Crystal & Symmetry & Method & Remark & Result \\
\hline
As2O5 & P4_12_12 & r²SCAN & signs depend on the cell's orientation & lattice-mediated part of the Pockels coefficient r41 0.42 pm/V \\
ScGa3N4 & Cm & r²SCAN & signs depend on the cell's orientation & lattice-mediated part of the Pockels coefficient r23 -0.52 pm/V; lattice-mediated part of the Pockels coefficient r42 -0.43 pm/V; lattice-mediated part of the Pockels coefficient r13 -0.14 pm/V; lattice-mediated part of the Pockels coefficient r51 -0.19 pm/V; lattice-mediated part of the Pockels coefficient r53 -0.43 pm/V; lattice-mediated part of the Pockels coefficient r31 -0.32 pm/V \\
CuAsO2 & C2 & r²SCAN & signs depend on the cell's orientation & lattice-mediated part of the Pockels coefficient r32 -1.69 pm/V; lattice-mediated part of the Pockels coefficient r12 -2.16 pm/V; lattice-mediated part of the Pockels coefficient r63 -0.63 pm/V; lattice-mediated part of the Pockels coefficient r61 -0.01 pm/V; lattice-mediated part of the Pockels coefficient r43 0.54 pm/V; lattice-mediated part of the Pockels coefficient r41 -0.18 pm/V \\
Sr2ZnSnS5 & Cmc2_1 & r²SCAN & signs depend on the cell's orientation & lattice-mediated part of the Pockels coefficient r13 0.47 pm/V; lattice-mediated part of the Pockels coefficient r23 -0.26 pm/V; lattice-mediated part of the Pockels coefficient r51 -0.10 pm/V; lattice-mediated part of the Pockels coefficient r42 0.64 pm/V; lattice-mediated part of the Pockels coefficient r33 -1.63 pm/V \\
La3Si6N11 & P4bm & r²SCAN & signs depend on the cell's orientation & lattice-mediated part of the Pockels coefficient r33 -2.43 pm/V; lattice-mediated part of the Pockels coefficient r13 -1.44 pm/V; lattice-mediated part of the Pockels coefficient r51 -0.21 pm/V \\